strontium hexaferrite (SrFe12O19): calculated and measured properties

Density: calculated: r2SCAN+U 5.07 g/cm³; r2SCANh 5.16 g/cm³ | lab: 5.11 g/cm³ (magnetoplumbite (M-type), 298 K, theoretical density from cell dimensions)
Lattice constant a: calculated: HSE06 5.879 Å; rVV10 5.717 Å; B3LYP 5.921 Å; PBEsol 5.574 Å; r2SCAN+U 5.901 Å; HSEsol 5.832 Å; r2SCAN 5.86 Å; r2SCAN+rVV10 5.845 Å; PBE0 5.879 Å; r2SCANh 5.865 Å; r2SCAN0 5.861 Å; PBE+U 5.957 Å; PBE 5.781 Å; LDA 5.469 Å | lab: 5.87 Å (magnetoplumbite); 5.89 Å (M-type hexagonal ferrite, 298 K); 5.876 Å (magnetoplumbite)
Direct gap: calculated: RPBE 0.47 eV; B3LYP 3.10 eV; r2SCAN 1.22 eV; r2SCAN+rVV10 1.17 eV; HSE06 3.04 eV; r2SCAN+D4 1.19 eV; HSEsol 2.94 eV; revPBE 0.40 eV; PBE0 3.86 eV; LAK 1.68 eV; r2SCANh 2.55 eV; r2SCAN0 4.48 eV; r2SCAN+U 2.15 eV; PBE+U 1.67 eV | lab: 1.7 eV (smallest direct gap)